First-principles data

Task: estimate the r2SCAN result for Mg4Ag11Be in Amm2.
Answer: energy above the convex hull of competing phases 64 meV/atom, atomisation energy per atom 2.70 eV per atom and density of states at the Fermi energy 0.27 per eV per atom

Q: What does r2SCAN+rVV10 give for FeGa3O6 in P-6m2, hexagonal?
A: The energy above the convex hull of competing phases is 105 meV/atom and the atomisation energy per atom is 5.05 eV per atom.

Task: estimate the r2SCAN+rVV10 result for LiMoAsS in R3m, rhombohedral.
Answer: energy above the convex hull of competing phases 65 meV/atom

Q: What does r2SCAN give for CaV4CoInSi in Pmma, orthorhombic?
A: The energy above the convex hull of competing phases is 46 meV/atom, the atomisation energy per atom is 4.46 eV per atom and the density of states at the Fermi energy is 0.74 per eV per atom.

Task: estimate the r2SCAN result for Mn3O2Te in Ibam, orthorhombic.
Answer: energy above the convex hull of competing phases 120 meV/atom

Q: What does r2SCAN give for Ca7Sc2O10 in P-1, triclinic?
A: The energy above the convex hull of competing phases is 40 meV/atom.

Task: estimate the r2SCAN+rVV10 result for La16As2O16Te3Se2 in C2/m, monoclinic.
Answer: energy above the convex hull of competing phases 99 meV/atom and atomisation energy per atom 6.60 eV per atom

Task: estimate the r2SCAN result for Mn3CSb in R-3m, rhombohedral.
Answer: energy above the convex hull of competing phases 51 meV/atom and density of states at the Fermi energy 0.50 per eV per atom